DFT results

Hole-type charge carriers in monoclinic AgSbS₂ in C2/c, No. 15 was studied in HSE06+SOC, where its S (900 K, doping 1e+18 cm⁻³) equals 778 uV/K, its S (900 K, doping 1e+19 cm⁻³) equals 579 uV/K, its S (900 K, doping 1e+20 cm⁻³) equals 381 uV/K and its S (900 K, doping 1e+21 cm⁻³) equals 184 uV/K.